Computed values

Formula; Space group; Theory; Remark; Result
Ni2Au; P4/nmm; r2SCAN meta-GGA; -; "cell volume V (Z = 4) 155.3 Å³; volume per atom 12.94 Å³"
orthorhombic IrNi3Si2; Pmc21; r2SCAN meta-GGA; -; "cell volume V 138.7 Å³; number of formula units Z 2; volume per atom 11.56 Å³"
tetragonal CoW4Nb5; P4/mmm; SevenNet-0 (machine-learned potential); not the ground state; cell volume V (Z = 1) 166.1 Å³
trigonal WRuC2; P3m1; DFT (PBE); -; cell volume V (4 atoms) 49.55 Å³
Y5ScP2As3Sb; Cm; PET-OMat-S (machine-learned potential); -; "cell volume V (24 atoms) 583.5 Å³; volume per atom 24.31 Å³"
trigonal GaPHI; P3m1; r²SCAN+rVV10; -; "cell volume V 91.00 Å³; number of formula units Z 1"
orthorhombic NiCoRu2Sr4Si4; Fmm2; r²SCAN+rVV10; -; "cell volume V 1136 Å³; number of formula units Z 4; volume per atom 23.67 Å³"
15R-SiC; -; MEAM (force field); -; "cell volume V (hexagonal axes, 30 atoms) 310.6 Å³; volume per atom 10.35 Å³"
tetragonal TaHfSi; I4/mmm; vdW-DF-cx; -; cell volume V (Z = 4) 210.4 Å³
cubic ReMgSr2O6; Fm-3m; MACE-MPA-0 (machine-learned potential); -; "cell volume V 510.7 Å³; number of formula units Z 4; volume per atom 12.77 Å³"
trigonal Ta5MnPb4LiS11; P3m1; r²SCAN+rVV10; -; cell volume V (Z = 1) 446.6 Å³
tetragonal CdRu3SiGe; I4/mmm; DFT (PBEsol); -; "cell volume V 335.1 Å³; number of atoms in the cell 24"
Mg2NiIr; P4/mmm; r2SCAN meta-GGA; -; "cell volume V 57.08 Å³; number of atoms in the cell 4"
ZrRhGa; Pnma; r²SCAN+SOC; -; "cell volume V 203.8 Å³; number of formula units Z 4"
monoclinic AgNCO; Pm; rev-vdW-DF2; -; "cell volume V 109.7 Å³; number of formula units Z 2"
trigonal Os7Ce4; P-3m1; r2SCAN meta-GGA; -; "cell volume V 217.0 Å³; number of atoms in the cell 11; volume per atom 19.73 Å³"
monoclinic SrCsCl3; Cm; MACE-MPA-0 (machine-learned potential); doubtful; "cell volume V 375.1 Å³; number of atoms in the cell 10"
monoclinic Sr8Te5Se; C2/m; DFT (PBEsol); -; "cell volume V 1077 Å³; number of formula units Z 2"
quartz-type BPO4; P3121; SevenNet-0 (machine-learned potential); -; "cell volume V 179.3 Å³; number of formula units Z 3"
cubic Cd3Ni; Pm-3m; r2SCAN meta-GGA; -; cell volume V (Z = 1) 70.48 Å³
L12 Al3Lu; Pm-3m; r2SCAN meta-GGA; -; cell volume V (Z = 1) 71.96 Å³
cubic PdOsP; F-43m; DFT (PBEsol); -; "cell volume V 171.6 Å³; number of atoms in the cell 12; volume per atom 14.30 Å³"
rhombohedral CoAgO2; R-3m; DFT (PBE); -; "cell volume V (hexagonal axes) 132.8 Å³; number of formula units Z 3; volume per atom 11.06 Å³"
orthorhombic ZnTm2BaO5; Pnma; HSE06 hybrid DFT; -; "cell volume V 478.8 Å³; number of formula units Z 4; volume per atom 13.30 Å³"
ZrPd2Sb; P63/mmc; HSE06 hybrid DFT; -; "cell volume V 148.0 Å³; number of atoms in the cell 8"
monoclinic SmRb3P2S8; P21; r²SCAN+rVV10; -; "cell volume V 741.2 Å³; number of atoms in the cell 28; volume per atom 26.47 Å³"
cubic CsSnCl3; Pm-3m; revPBE+D3; -; "cell volume V 175.3 Å³; number of atoms in the cell 5"
monoclinic Bi3Sr6IBr2; C2/m; DFT (PBEsol); -; cell volume V (24 atoms) 897.0 Å³
tetragonal Fe2AcRaO5; P4/mmm; r2SCAN meta-GGA; -; "cell volume V (Z = 1) 128.1 Å³; volume per atom 14.23 Å³"
Ge2N2O; Cmc21; PET-MAD-S 1.6 (machine-learned potential); -; "cell volume V 275.0 Å³; number of atoms in the cell 20"
cubic NiSi2; Fm-3m; LAK; -; cell volume V (Z = 4) 159.1 Å³
orthorhombic Ti5Gd7O20; Pmc21; r2SCAN meta-GGA; -; "cell volume V (64 atoms) 865.3 Å³; volume per atom 13.52 Å³"